{"formula": "AmRb3P2S8", "sg": "P21", "xc": "r2SCAN+rVV10", "calculated band gap [eV]": 0.35}
{"formula": "C12H8N2O4", "sg": "P-1", "xc": "r2SCAN+D3(BJ)", "calculated band gap [eV]": 2.52}
{"formula": "scheelite lutetium orthovanadate", "xc": "mBEEF", "calculated band gap [eV]": 2.88, "expt.": "LuVO4 (I41/amd): band gap 3.8 eV (single crystal)"}
{"formula": "B19′ TiNi", "case": "+2.4% shear strain between [100] and [010]", "xc": "PBEsol+DMFT", "calculated band gap [eV]": 0.00, "expt.": "unstrained TiNi (martensite, P21/m): band gap 0 eV (metallic, no gap)"}
{"formula": "Ni2Fe3", "sg": "P4/mmm", "case": "+0.8% uniaxial strain along [100]", "xc": "PBEsol+DMFT", "calculated band gap [eV]": 0.00}
{"formula": "Sc3MnN4", "sg": "Cmmm", "xc": "r²SCAN", "calculated band gap [eV]": 0.00}
{"formula": "Al8Rh2Ca", "sg": "Pbam", "xc": "r²SCAN", "calculated band gap [eV]": 0.00}
{"formula": "HfO2", "sg": "Pca21", "xc": "r2SCAN0", "calculated band gap [eV]": 7.14, "expt.": "HfO2 (phase not stated): band gap 6.0 eV"}
{"formula": "GaTi6O", "sg": "R-3", "xc": "LDA", "calculated band gap [eV]": 0.00}
{"formula": "C12H9ClFNO3", "sg": "P-1", "xc": "HSE", "calculated band gap [eV]": 3.48}
{"formula": "BeCuSe2", "sg": "I-42d", "xc": "PBEsol+DMFT", "calculated band gap [eV]": 0.00}
{"formula": "ordered SnS0.25Te0.75", "sg": "R-3m", "case": "+1% uniaxial strain along [11-20]", "xc": "r2SCAN0+SOC", "remark": "doubtful: the cells may be in different spin or electronic states, so their differences needn't come from the stated change", "calculated band gap [eV]": 0.44}
{"formula": "Ga8P7As", "sg": "F-43m", "xc": "HSE", "calculated band gap [eV]": 2.12}
{"formula": "BiScNa2S4", "sg": "P2/m", "xc": "HSE", "calculated band gap [eV]": 2.70}
{"formula": "Sc1.3In0.7Ge2O7", "sg": "C2/m", "case": "substitutionally disordered alloy", "xc": "HSE", "remark": "The cell didn't keep the structure that is given, since the atoms of one kind of site moved 0.09 Å together, so its values are those of a distorted form", "calculated band gap [eV]": 5.09}
{"formula": "Rh2TaMg", "sg": "Fm-3m", "xc": "r²SCAN", "calculated band gap [eV]": 0.00}
{"formula": "disodium octaborate (Na2B8O13)", "sg": "P21/c", "xc": "HSEsol", "calculated band gap [eV]": 7.22}
{"formula": "h-boron nitride", "sg": "P63/mmc", "case": "two-dimensional crystal, 5 layers", "xc": "r²SCAN", "calculated band gap [eV]": 4.84, "expt.": "BN (hexagonal, P63/mmc): band gap 5.9 eV (monolayer, 298 K, approximate value)"}
{"formula": "C13H10Cl2N2PtS", "sg": "P-1", "xc": "HSE", "calculated band gap [eV]": 2.28}
{"formula": "Ga3Pd2La", "sg": "P6/mmm", "xc": "r2SCAN+rVV10", "calculated band gap [eV]": 0.00}
{"formula": "CdSb2", "sg": "I4122", "xc": "HSE", "calculated band gap [eV]": 0.41}
{"formula": "Zr2OsCo", "sg": "R-3m", "case": "-1.5% biaxial strain in the (110) plane", "xc": "HSE", "remark": "not the ground state", "calculated band gap [eV]": 0.00}
{"formula": "Ga2InHf", "sg": "P-4m2", "xc": "r²SCAN", "calculated band gap [eV]": 0.00}
{"formula": "Fe2FrCl8", "sg": "C2/m", "xc": "HSE", "calculated band gap [eV]": 0.00}